{"formula": "AlIrO₄", "sg": "Cmmm, no. 65", "xc": "r²SCAN", "energy above hull [meV/atom]": 41, "cohesive energy [eV/atom]": 5.52, "states at Fermi level [per eV per atom]": 0.03, "unenhanced Sommerfeld coefficient [mJ/(mol K²)]": 0.48, "density [g/cm³]": 7.96, "formation energy with spin-orbit coupling [eV/atom]": -1.861}
{"formula": "BaIn3Ge2", "sg": "C2/m", "xc": "r²SCAN", "energy above hull [meV/atom]": 118, "cohesive energy [eV/atom]": 3.11, "states at Fermi level [per eV per atom]": 0.28, "unenhanced Sommerfeld coefficient [mJ/(mol K²)]": 3.96, "density [g/cm³]": 6.30}
{"formula": "Y₆AlSb₂", "sg": "P6̄2m, no. 189", "xc": "r²SCAN+rVV10", "energy above hull [meV/atom]": 0.0, "cohesive energy [eV/atom]": 4.72, "states at Fermi level [per eV per atom]": 0.69, "unenhanced Sommerfeld coefficient [mJ/(mol K²)]": 14.67, "density [g/cm³]": 5.27, "formation energy with spin-orbit coupling [eV/atom]": -0.789}
{"formula": "ZnSbF6", "sg": "R-3", "xc": "r²SCAN", "energy above hull [meV/atom]": 126, "cohesive energy [eV/atom]": 3.56, "states at Fermi level [per eV per atom]": 0.30, "unenhanced Sommerfeld coefficient [mJ/(mol K²)]": 5.60, "density [g/cm³]": 4.33, "formation energy with spin-orbit coupling [eV/atom]": -2.390}
{"formula": "Ta₅Mn₃", "sg": "P4/mmm, no. 123", "xc": "r²SCAN", "energy above hull [meV/atom]": 13, "cohesive energy [eV/atom]": 6.27, "states at Fermi level [per eV per atom]": 0.30, "unenhanced Sommerfeld coefficient [mJ/(mol K²)]": 5.60, "density [g/cm³]": 14.65, "formation energy with spin-orbit coupling [eV/atom]": -0.100}
{"formula": "Ba₃In₂Ga₂", "sg": "Immm, no. 71", "xc": "r²SCAN", "energy above hull [meV/atom]": 32, "cohesive energy [eV/atom]": 2.92, "states at Fermi level [per eV per atom]": 0.19, "unenhanced Sommerfeld coefficient [mJ/(mol K²)]": 3.22, "density [g/cm³]": 5.11}
{"formula": "RbMnUSe₃", "sg": "Cmcm, no. 63", "xc": "r²SCAN+rVV10", "energy above hull [meV/atom]": 10, "cohesive energy [eV/atom]": 4.47, "states at Fermi level [per eV per atom]": 0.20, "unenhanced Sommerfeld coefficient [mJ/(mol K²)]": 2.88, "density [g/cm³]": 5.87, "formation energy with spin-orbit coupling [eV/atom]": -1.395}
{"formula": "Sr₂Pd₆Bi", "sg": "C2/m, no. 12", "xc": "r²SCAN", "energy above hull [meV/atom]": 45, "cohesive energy [eV/atom]": 3.90, "states at Fermi level [per eV per atom]": 0.51, "unenhanced Sommerfeld coefficient [mJ/(mol K²)]": 10.89, "density [g/cm³]": 9.08, "formation energy with spin-orbit coupling [eV/atom]": -0.493}
{"formula": "RhPt3Cu2", "sg": "P4/mmm", "xc": "r²SCAN", "energy above hull [meV/atom]": 26, "cohesive energy [eV/atom]": 5.16, "states at Fermi level [per eV per atom]": 0.80, "unenhanced Sommerfeld coefficient [mJ/(mol K²)]": 11.40, "density [g/cm³]": 16.27, "formation energy with spin-orbit coupling [eV/atom]": -0.106}
{"formula": "Y₂Rh₄InGe₃", "sg": "P4̄m2, no. 115", "xc": "r²SCAN", "energy above hull [meV/atom]": 72, "cohesive energy [eV/atom]": 5.25, "states at Fermi level [per eV per atom]": 0.72, "unenhanced Sommerfeld coefficient [mJ/(mol K²)]": 16.9, "density [g/cm³]": 8.40}
{"formula": "Sr₃Zn₈Al₃", "sg": "Immm, no. 71", "xc": "r²SCAN", "energy above hull [meV/atom]": 58, "cohesive energy [eV/atom]": 2.23, "states at Fermi level [per eV per atom]": 0.43, "unenhanced Sommerfeld coefficient [mJ/(mol K²)]": 14.3, "density [g/cm³]": 5.09}
{"formula": "Y2Cu3ZnAl4", "sg": "P-4m2", "xc": "r²SCAN", "energy above hull [meV/atom]": 33, "cohesive energy [eV/atom]": 4.03, "states at Fermi level [per eV per atom]": 0.43, "unenhanced Sommerfeld coefficient [mJ/(mol K²)]": 10.0, "density [g/cm³]": 5.18}